{"compound": "Ni3Ti2S2", "space_group": "R-3m", "method": "DFT (r2SCAN)", "volume of the unit cell (hexagonal axes) [Å³]": 281.9, "number of atoms in the cell": 21, "volume per atom [Å³]": 13.43}
{"compound": "Ti3AuN", "space_group": "No. 221", "method": "r²SCAN+rVV10", "volume of the unit cell [Å³]": 69.20, "number of atoms in the cell": 5, "volume per atom [Å³]": 13.84}
{"compound": "KNa2Sc3Se6", "space_group": "Cm", "method": "DFT (r2SCAN)", "volume of the unit cell (Z = 2) [Å³]": 587.4}
{"compound": "Li3Te4SbO12", "space_group": "No. 1", "method": "DFT (PBE)", "volume of the unit cell (Z = 1) [Å³]": 295.8}
{"compound": "Ga4V2O9", "space_group": "No. 165", "method": "r²SCAN+U", "volume of the unit cell [Å³]": 295.8, "number of formula units Z": 2, "volume per atom [Å³]": 9.860}
{"compound": "EuGe2-type strontium digermanide", "method": "r²SCAN+rVV10", "volume of the unit cell [Å³]": 75.00, "number of atoms in the cell": 3}
{"compound": "Y2S3 (yttrium sulfide)", "space_group": "No. 164", "method": "r²SCAN+D3(BJ)", "volume of the unit cell (Z = 1) [Å³]": 125.6, "volume per atom [Å³]": 25.11}
{"compound": "Ti2SiGeO8", "space_group": "No. 71", "method": "PET-MAD-S 1.6 (machine-learned potential)", "volume of the unit cell [Å³]": 227.3, "number of formula units Z": 2}
{"compound": "SrZrO2", "space_group": "No. 160", "method": "MACE-MPA-0 (machine-learned potential)", "volume of the unit cell (hexagonal axes, Z = 3) [Å³]": 217.4}
{"compound": "NbSn3Se8", "space_group": "No. 187", "method": "PBE+D3(BJ)", "volume of the unit cell [Å³]": 280.5, "number of formula units Z": 1}
{"compound": "MgAl2SnAs4", "space_group": "No. 121", "method": "DFT (PBEsol)", "remark": "doubtful: two programs disagree under PBEsol", "volume of the unit cell (16 atoms) [Å³]": 401.0}
{"compound": "Pb5Ge4Sn", "space_group": "Imm2", "method": "DFT (r2SCAN)", "volume of the unit cell [Å³]": 661.4, "number of atoms in the cell": 20}
{"compound": "Cu3Ga3S3Te2Se", "space_group": "No. 157", "method": "r²SCAN+D3(BJ)", "volume of the unit cell (Z = 1) [Å³]": 270.7}
{"compound": "α-cristobalite silica", "space_group": "No. 92", "method": "Tersoff (force field)", "volume of the unit cell (12 atoms) [Å³]": 183.7}
{"compound": "TiMoGa6", "space_group": "No. 63", "method": "DFT (r2SCAN)", "volume of the unit cell [Å³]": 488.6, "number of formula units Z": 4, "volume per atom [Å³]": 15.27}
{"compound": "CsKHg2Cd4Te7", "space_group": "No. 35", "method": "hybrid DFT (HSE06)", "volume of the unit cell [Å³]": 2244, "number of formula units Z": 4}